First-principles data

Formula; Space group; Method; Result
A15 Nb3Ge; Pm-3n, cubic; DFT-PBEsol; unit cell volume (Z = 2) 132.8 Å³
V3ReS6Se2; Imm2, orthorhombic; rVV10; "conventional cell volume 446.5 Å³; number of formula units Z 2"
MgAl2ZrO6; R32, rhombohedral; DFT-r2SCAN; unit cell volume (hexagonal axes, Z = 3) 282.0 Å³
Ti4CN3; Pm-3m, cubic; DFT-PBE; cell volume V (Z = 1) 77.75 Å³